At the r²SCAN level, Fe₂PdSe₄ (C2/m) shows a Fe 3d PDOS at E_F (states/eV/Fe atom) of 1.11, a Pd 4d PDOS at E_F (states/eV/Pd atom) of 0.37 and a Se 4p PDOS at E_F (states/eV/Se atom) of 0.36.
At the evGW0@r2SCAN level, Al₄SnAs₂Se (I4̄2m) shows a computed band-gap energy of 1.51 eV.
At the r2SCAN+rVV10 level, Ba3Bi2 (P-3m1) shows an electric field gradient V_zz at Bi of -0.44 ×10²¹ V/m², an asymmetry parameter η of the Bi EFG tensor of 0.00, a magnitude of the Bi quadrupole coupling constant of 4.48 MHz and a highest NQR transition frequency for Bi of 0.747 MHz.
At the r²SCAN level, Sc₃PtGa₂Al₃ (P6̄2m) shows a DOS at the Fermi level (SOC included) of 0.24 per eV per atom.
At the r2SCAN+U level, KNiAl2(PO4)3·2H2O (C2/c) (at 300 K) shows a phonon frequency below which 90% of the heat is carried for a grain size of 100 nm of 380 cm^-1.
At the r²SCAN level, the AlTiN₂ (001) surface (P4/mmm) (top layer AlN, then TiN) shows a vacuum work function of 2.57 eV.
At the r2SCAN + SOC level, Cs₂CuPS₄ (Fddd) shows a spin-orbit-induced spin splitting in the valence band of 0.00 meV, a spin-splitting coefficient α_VB of 0.00 eV Å, a spin splitting Δ_CB of 0.00 meV and a CB spin-splitting coefficient α of 0.00 eV Å.
At the AM05 level, HfTaNb (I4mm) shows a heat of formation of 0.06 eV/atom.
According to r²SCAN, diamond (C) (+1.2% [111] uniaxial strain) has a frequency of the lowest Γ-point optical mode (negative values denote imaginary frequencies) of 1286 cm^-1, a mean κ_lat (T = 300 K) of 2205 W/(m·K), a phonon thermal conductivity perpendicular to the c-axis at room temperature of 2218 W/(m·K), a phonon thermal conductivity along the c-axis at room temperature of 2177 W/(m·K) and an average lattice thermal conductivity of the isotopically pure crystal at room temperature of 3149 W/(m·K). In the lab, C (diamond, Fd-3m) shows a thermal conductivity of 2100 W/(m K) (298 K, CVD-grown). In the lab, unstrained C (diamond, Fd-3m) shows a thermal conductivity of 2000 W/(m K) (type I) and a thermal conductivity of 2000 W/(m K) (293 K).
At the r²SCAN level, Ba₇Sn(BO₃)₆ (R3̄) (calculated at 600 K) shows a phonon frequency below which 50% of the heat is carried for a grain size of 100 nm of 39 cm^-1 and a phonon frequency below which 90% of the heat is carried for a grain size of 100 nm of 143 cm^-1.
At the PBE0 level, rock-salt KCl (Fm-3m) shows a bulk modulus B_0 of 17 GPa. Measurements on KCl (Fm-3m) find a bulk modulus of 18.2 GPa (single crystal, 295 K, from single-crystal elastic constants).
According to SOGGA, the (10-11) surface of Li2ZrF6 (P-31m) (12.6 Å film) (remark: doubtful: it includes the strain energy of another functional's geometry) has a surface energy γ of 0.37 J m-2.
At the r2SCAN+rVV10 shifted to the HSE06 gap level, C₆H₁₀N₈O₈Zn₃ (P2₁/c) shows a direct absorption edge (α = 1 μm⁻¹) of 6.37 eV, a computed absorption onset energy minus bandgap of 0.15 eV, a direct absorption edge (α = 10 μm⁻¹) of 7.09 eV, an α at 589 nm (direct transitions only) of 0.00 per μm and a theoretical maximum power conversion efficiency of a 0.5 μm thick solar cell from direct absorption of 0.0 %.
At the vdW-DF-C09 level, the Cu₅In (100) surface (Cmmm) (d_slab = 7.6 Å) (remark: doubtful) shows an electronic DOS in a window of about ±0.2 eV centered on the Fermi energy of 0.341 states/eV per atom.
At the r2SCAN+U level, SrVO₃ (P2₁/m) shows a C11 of 119 GPa, a C12 of 75.9 GPa, a C13 of 57.9 GPa, a C22 of 217 GPa, a C23 of 51.0 GPa and a C33 of 126 GPa.
According to HSE06, CuZnBr₄ (I4̄) has a computed minimum direct band gap of 2.00 eV.
At the r²SCAN level, Tb3GaO6 (Cmc21) shows a bulk modulus B_0 of 154 GPa.
At the r2SCAN+rVV10 level, the (001) surface of Ba14Cu2In4N7 (P2/m) (ending in half a plane of In over In) shows a vacuum work function of 2.88 eV.
At the r²SCAN level, UNi₅ (F4̄3m) shows a shear modulus of elasticity of 80.4 GPa, an elastic modulus (E) of 211 GPa, a negative ratio of transverse to axial strain of 0.31, a crystal density of 11.7 g/cm³, a bulk modulus of elasticity of 189 GPa and a universal anisotropic index of 0.11. As measured, it has a density of 11.3 g/cm³.
According to r2SCAN+rVV10, C₇H₁₆F₃NO₃S (P1̄) has a heat of formation of -0.59 eV/atom.
At the r2SCAN+U level, VSb(PO₄)₂ (P2₁/m) shows a F_vib(50 K) of 89 meV atom⁻¹, a F_vib(100 K) of 87 meV atom⁻¹, a F_vib(200 K) of 79 meV atom⁻¹, a F_vib(298 K) of 65 meV atom⁻¹, a F_vib(600 K) of -10 meV atom⁻¹ and a F_vib(1000 K) of -161 meV atom⁻¹.
At the PBEsol+DMFT level, RuBi2O6 (C2/m) (-1.6% biaxial strain in the (100) plane) shows a computed band-gap energy of 0.00 eV.
At the r2SCAN + SOC level, valence-band holes in K(HF)(H₂PO₄) (P2₁/c) (remark: The holes are so heavy that they may hop rather than move in bands, which the calculation assumes) shows a Seebeck coefficient at 900 K and a carrier concentration of 1e+18 cm⁻³ of 895 uV/K, a Seebeck coefficient at 900 K and a carrier concentration of 1e+19 cm⁻³ of 697 uV/K, a Seebeck coefficient at 900 K and a carrier concentration of 1e+20 cm⁻³ of 499 uV/K and a Seebeck coefficient at 900 K and a carrier concentration of 1e+21 cm⁻³ of 300 uV/K.
According to r2SCAN+rVV10 with HSE06 band edges, the Ca₂Ta₂O₇(110)/CdCN₂(011̄2) heterojunction has a valence band discontinuity ΔE_v (positive if higher in Ca₂Ta₂O₇) of -0.20 eV and a conduction band discontinuity ΔE_c (positive if higher in Ca₂Ta₂O₇) of -0.09 eV.